Simulation summary

NbS2, ultrathin sheet, bilayer, 180° twist, S on top of S
functional: LDA
density of states within about 0.2 eV of the Fermi level: 0.840 states/eV per atom
binding energy of the two layers: 0.153 J/m²

B2 IrAl (space group Pm-3m), -0.5% biaxial strain in the (001) plane
functional: GGA-PBEsol
remark: doubtful
density of states within about 0.2 eV of the Fermi level: 0.245 states/eV per atom
mean Fermi velocity: 3.819 10⁵ m/s